Computed values

Formula	Symmetry	Theory	Result
HfRhIrPt	Pmmm	r2SCAN meta-GGA	E_above_hull 10 meV atom⁻¹; E_coh per atom 7.10 eV/atom; density of states at the Fermi energy 0.47 per eV per atom; bare electronic specific heat coefficient γ 4.44 mJ/(mol K²); D_calc 18.02 g/cm^3; formation energy per atom including spin-orbit coupling -0.946 eV/atom
UTeF	P-6m2	r2SCAN meta-GGA	E_above_hull 0.0 meV atom⁻¹; E_coh per atom 5.32 eV/atom; density of states at the Fermi energy 0.05 per eV per atom; bare electronic specific heat coefficient γ 0.36 mJ/(mol K²); D_calc 9.09 g/cm^3; formation energy per atom including spin-orbit coupling -2.395 eV/atom
CoV	Pm-3m	PBEsol+DMFT	electronic specific heat coefficient C_el/T 28.90 mJ/(mol K²)
CaYS2	P4/mmm	DFT (PBEsol)	wavenumber of the lowest-lying optical phonon at the Brillouin zone centre (negative if imaginary) 121.4 cm^-1; mean linear expansion coefficient α at room temperature 11.78 10⁻⁶/K; α_⊥c(300 K) 11.99 10⁻⁶/K; α_c at room temperature 11.35 10⁻⁶/K; heat-capacity-weighted average of the mode Grüneisen parameters at room temperature 1.613; isobaric heat capacity at room temperature 93.52 J/(mol K)